| crystal | space group | case | functional | remark | result |
|---|---|---|---|---|---|
| Ta3VCr7Al | P3m1 | neutral Ta vacancy (next to 1 Al, 12 Cr and 3 Ta), 36-atom cell, from the pure elements | LAK | doubtful: it includes the strain energy of another functional's geometry | defect formation energy 5.31 eV |
| CsIn3S5 | P21/c | - | hybrid DFT (HSE06) | - | calculated least direct gap 3.04 eV |
| trigonal TlPdGaF6 | P312, No. 149 | - | DFT (r2SCAN) | - | hole mass (in the ab plane) 7.8 m_e; hole mass (along c) 8.2 m_e |
| monoclinic AgGaSeS | Cc, No. 9 | (010) face | HSE06, as a correction to r²SCAN+rVV10 | - | surface ionisation energy by HSE06 6.18 eV; surface electron affinity by HSE06 at the most stable face 4.27 eV |
| orthorhombic ZnScRhO4 | Imma, No. 74 | - | DFT (r2SCAN) | - | nearest neighbours (Zn–O) 1.94 Å; nearest neighbours (Rh–O) 2.07 Å; nearest neighbours (Sc–O) 2.09 Å |
| Hf3Ga2 | P4/mbm | - | DFT (r2SCAN) | - | volume 19.1 Å³ per atom |
| orthorhombic Ru6TaMo5Ni4 | Fmm2, No. 42 | - | N12 | doubtful: it includes the strain energy of another functional's geometry | energy of mixing from Ru3Mo3Ni2 and Ru3Ta3Ni2 in the P4mm structure -5.353 meV/atom |
| monoclinic YBiO4 | P21/c, No. 14 | negative charge carriers (e⁻) | r²SCAN + SOC | - | highest power factor over relaxation time (300 K) 2.6 ×10¹⁰ W/(m K² s); highest power factor over relaxation time (600 K) 6.8 ×10¹⁰ W/(m K² s); highest power factor over relaxation time (900 K) 12 ×10¹⁰ W/(m K² s) |